Computed values

Calculations on cubic BAs in F-43m (+3.6% uniaxial strain along [111]) with PBE+D3 yield a minimum optical phonon frequency ω_min at the Γ point (imaginary modes negative) of 646.9 1/cm. Calculations on A15 V3Ir in Pm-3n with r²SCAN yield a minimum optical phonon frequency ω_min at the Γ point (imaginary modes negative) of 138.8 1/cm. With PBEsol, we obtain for CaMg2As2 (calcium magnesium arsenide) in P-3m1 (external pressure of 4 GPa) a minimum optical phonon frequency ω_min at the Γ point (imaginary modes negative) of 119.5 1/cm, a one-third of the trace of the high-frequency dielectric tensor of 9.144, a mean phonon thermal conductivity κ_ph at a temperature of 300 K of 8.361 W/(m·K), a κ_L (⊥ c, 300 K) of 8.420 W/(m·K), a lattice thermal conductivity parallel to c (300 K) of 8.242 W/(m·K) and a lattice thermal conductivity (κ_xx + κ_yy + κ_zz)/3 at 300 K with one isotope per element of 8.457 W/(m·K). Calculations on B2 MgY in Pm-3m (+2.4% uniaxial strain along [110]) with r²SCAN yield a minimum optical phonon frequency ω_min at the Γ point (imaginary modes negative) of 218.8 1/cm, an EPC constant λ of 0.403 and a conduction-electron mean free path at 300 K of 3.995 nm. Calculations on Li2O (lithium oxide) in Fm-3m (biaxial ε_∥ = +2.4%, (110) plane) with PBE+D3 yield a minimum optical phonon frequency ω_min at the Γ point (imaginary modes negative) of 418.4 1/cm. Calculations on MgInGaO4 in R3m with PBEsol yield a minimum optical phonon frequency ω_min at the Γ point (imaginary modes negative) of 98.83 1/cm. Calculations on BaGa2H2 (barium gallium hydride) in P-3m1 with MACE-MPA-0 (machine-learned potential) yield a minimum optical phonon frequency ω_min at the Γ point (imaginary modes negative) of 85.40 1/cm. Calculations on CdZnSe2 in P-4m2 (at 2 GPa) with PBEsol yield a minimum optical phonon frequency ω_min at the Γ point (imaginary modes negative) of 46.71 1/cm, a mean phonon thermal conductivity κ_ph at a temperature of 300 K of 6.388 W/(m·K), a κ_L (⊥ c, 300 K) of 6.550 W/(m·K), a lattice thermal conductivity parallel to c (300 K) of 6.064 W/(m·K) and a lattice thermal conductivity (κ_xx + κ_yy + κ_zz)/3 at 300 K with one isotope per element of 6.529 W/(m·K). With PBEsol, we obtain for SrGaSnH (strontium gallium tin hydride) in P3m1 (biaxial ε_∥ = +1.6%, (0001) plane) a minimum optical phonon frequency ω_min at the Γ point (imaginary modes negative) of 103.0 1/cm. With PBE+D3, we obtain for ZnO (zinc oxide) in F-43m (+2.4% biaxial (001) strain at constant perpendicular cell length) a minimum optical phonon frequency ω_min at the Γ point (imaginary modes negative) of 350.4 1/cm. With PBEsol, we obtain for β-cristobalite SiO2 in I-42d a minimum optical phonon frequency ω_min at the Γ point (imaginary modes negative) of 123.6 1/cm. With LDA, we obtain for MgNiP (magnesium nickel phosphide) in F-43m a minimum optical phonon frequency ω_min at the Γ point (imaginary modes negative) of 228.0 1/cm. Calculations on HfNbB2 (hafnium niobium boride) in R-3m (cell parameters taken from HfNbC2) with r²SCAN yield a minimum optical phonon frequency ω_min at the Γ point (imaginary modes negative) of 214.4 1/cm. Calculations on intermetallic Ir2CuAl in P3m1 with PBEsol yield a minimum optical phonon frequency ω_min at the Γ point (imaginary modes negative) of 89.86 1/cm. Calculations on fluorite-type SrCl2 in Fm-3m (biaxial ε_∥ = -0.5%, (110) plane) with PBEsol yield a minimum optical phonon frequency ω_min at the Γ point (imaginary modes negative) of 140.9 1/cm, a mean phonon thermal conductivity κ_ph at a temperature of 300 K of 2.911 W/(m·K) and a lattice thermal conductivity (κ_xx + κ_yy + κ_zz)/3 at 300 K with one isotope per element of 2.934 W/(m·K). When unstrained SrCl2 (Fm-3m) is measured, the thermal conductivity is 2.2074 W/(m K) (ceramic, 299.01 K, 99% dense, hot pressed with 3 vol% TiO2, corrected for radiation and TiO2, radial heat flow). With PBEsol, we obtain for AlBP2 in R3m (+1% uniaxial strain along [11-20]) a minimum optical phonon frequency ω_min at the Γ point (imaginary modes negative) of 128.0 1/cm, a mean phonon thermal conductivity κ_ph at a temperature of 300 K of 56.98 W/(m·K), a κ_L (⊥ c, 300 K) of 56.92 W/(m·K), a lattice thermal conductivity parallel to c (300 K) of 57.11 W/(m·K) and a lattice thermal conductivity (κ_xx + κ_yy + κ_zz)/3 at 300 K with one isotope per element of 57.77 W/(m·K). Calculations on Al2AsSb in P-4m2 (biaxial ε_∥ = -2%, (001) plane) with PBEsol+SOC yield a minimum optical phonon frequency ω_min at the Γ point (imaginary modes negative) of 70.07 1/cm. With PET-MAD-S 1.6 (machine-learned potential), we obtain for a sheet of GeC a minimum optical phonon frequency ω_min at the Γ point (imaginary modes negative) of 267.5 1/cm. With PBEsol, we obtain for GaAlN2 (gallium aluminum nitride) in P4/mmm (under uniaxial strain of -3% in the [001] direction) a minimum optical phonon frequency ω_min at the Γ point (imaginary modes negative) of 209.8 1/cm, a mean phonon thermal conductivity κ_ph at a temperature of 300 K of 24.47 W/(m·K), a κ_L (⊥ c, 300 K) of 24.61 W/(m·K), a lattice thermal conductivity parallel to c (300 K) of 24.20 W/(m·K) and a lattice thermal conductivity (κ_xx + κ_yy + κ_zz)/3 at 300 K with one isotope per element of 24.64 W/(m·K). Calculations on CaCN2 in R-3m with LDA yield a minimum optical phonon frequency ω_min at the Γ point (imaginary modes negative) of 262.7 1/cm. With LDA, we obtain for In4P3As in I-42m a minimum optical phonon frequency ω_min at the Γ point (imaginary modes negative) of 61.02 1/cm. Calculations on Sc2O3 (scandium oxide) in P-3m1 with PBEsol yield a minimum optical phonon frequency ω_min at the Γ point (imaginary modes negative) of 186.9 1/cm. Calculations on fcc NbH2 with PET-OMat-S (machine-learned potential) yield a minimum optical phonon frequency ω_min at the Γ point (imaginary modes negative) of 1081 1/cm. With SevenNet-0 (machine-learned potential), we obtain for ZrRuCoSi2 (zirconium ruthenium cobalt silicide) in I-4m2 a minimum optical phonon frequency ω_min at the Γ point (imaginary modes negative) of 122.8 1/cm. With PBEsol, we obtain for rock-salt SrTe in Fm-3m (-0.8% biaxial strain in the (001) plane) a minimum optical phonon frequency ω_min at the Γ point (imaginary modes negative) of 116.5 1/cm, a mean phonon thermal conductivity κ_ph at a temperature of 300 K of 10.04 W/(m·K), a κ_L (⊥ c, 300 K) of 10.53 W/(m·K), a lattice thermal conductivity parallel to c (300 K) of 9.056 W/(m·K) and a lattice thermal conductivity (κ_xx + κ_yy + κ_zz)/3 at 300 K with one isotope per element of 10.35 W/(m·K). Calculations on Hf3ZrN4 (hafnium zirconium nitride) in P-6m2 with r²SCAN yield a minimum optical phonon frequency ω_min at the Γ point (imaginary modes negative) of 92.27 1/cm. With PBEsol, we obtain for HfSiC2 in R3m (-1.2% biaxial strain in the (0001) plane) a minimum optical phonon frequency ω_min at the Γ point (imaginary modes negative) of 118.2 1/cm. Calculations on intermetallic TiTa2Al in P4/mmm with PBEsol yield a minimum optical phonon frequency ω_min at the Γ point (imaginary modes negative) of 116.6 1/cm. Calculations on TaHfWC3 (tantalum hafnium tungsten carbide) in I4mm with PBEsol yield a minimum optical phonon frequency ω_min at the Γ point (imaginary modes negative) of 110.7 1/cm. Calculations on HfNbC in R3m with PET-MAD-S 1.6 (machine-learned potential) yield a minimum optical phonon frequency ω_min at the Γ point (imaginary modes negative) of 141.9 1/cm. With EAM (force field), we obtain for α-Ti a minimum optical phonon frequency ω_min at the Γ point (imaginary modes negative) of 119.3 1/cm. With PBEsol, we obtain for GaAl3N4 (gallium aluminum nitride) in R-3m a minimum optical phonon frequency ω_min at the Γ point (imaginary modes negative) of 149.8 1/cm, a mean phonon thermal conductivity κ_ph at a temperature of 300 K of 19.02 W/(m·K), a κ_L (⊥ c, 300 K) of 22.83 W/(m·K), a lattice thermal conductivity parallel to c (300 K) of 11.41 W/(m·K) and a lattice thermal conductivity (κ_xx + κ_yy + κ_zz)/3 at 300 K with one isotope per element of 19.13 W/(m·K).